I4/mmm TiAl3(101) on R-3m Bi2Se3(0001) by r²SCAN+rVV10 with HSE06 band edges (remark: this method failed a lab check: a barrier's change between two metals on one substrate) => hole Schottky barrier 0.64 eV
a-HfSiO₄ covered by crystalline WN, with 2 O/nm² at the interface by r²SCAN with HSE06 band edges (remark: a learned potential made the glass; doubtful) => hole Schottky barrier 4.127 eV
a-SiO₂ covered by Fe₃Nb by r²SCAN with HSE06 band edges (remark: a learned potential made the glass; doubtful) => hole Schottky barrier 5.348 eV
crystalline Zr3MoC4 on amorphous HfO2 with 2 O/nm² between them by r²SCAN with HSE06 band edges (remark: a learned potential made the glass; doubtful) => hole Schottky barrier 4.353 eV
a-HfSiO₄ covered by crystalline AgMo, with 4.5 O/nm² at the interface by r²SCAN with HSE06 band edges (remark: a learned potential made the glass; doubtful) => hole Schottky barrier 3.831 eV
largely disordered ReTl on amorphous ZrO2 with 4.5 O/nm² between them by r²SCAN with HSE06 band edges (remark: a learned potential made the glass; doubtful) => hole Schottky barrier 3.278 eV
a-HfSiO₄ covered by largely disordered TlW by r²SCAN with HSE06 band edges (remark: a learned potential made the glass; doubtful) => hole Schottky barrier 4.505 eV
GaRu on amorphous HfO2 by r²SCAN with HSE06 band edges (remark: a learned potential made the glass; doubtful) => hole Schottky barrier 3.905 eV